First-principles data

Compound, Space group, Case, Functional, Surface energy [J m-2]
monoclinic CsRb2Hf3Ge3TaO16(110) slab, "Cm, #8", -, DFT-r2SCAN, 0.7
rhombohedral Ga2AlBAs4(11-20) slab, "R3m, #160", 9.6 Å thick layer, SevenNet-0 (machine-learned potential), 0.3